Calculated properties

When the (1 1 1) face of CsCl-type CoAl (terminated by a half layer of Co, with Al beneath) is calculated with r2SCAN meta-GGA, the tensile surface stress averaged over directions is 2.5 N/m.

We ran r2SCAN meta-GGA on the (1 0 0) face of Sc6Pd5Ge (Immm) (Sc6Pd5Ge-terminated, with Sc6Pd5Ge beneath) and found that its tensile surface stress averaged over directions is 1.7 N/m.

We ran r2SCAN meta-GGA on the (102) surface of AgCuAl2Se4 (I-42m) (ending in Se over AgCuAl2Se2) and found that its tensile surface stress averaged over directions is 0.6 N/m.

When the (0001) face of EuZnGe (P63/mmc) (terminated by a half layer of Eu, with ZnGe beneath) is calculated with r2SCAN meta-GGA, the tensile surface stress averaged over directions is -0.4 N/m.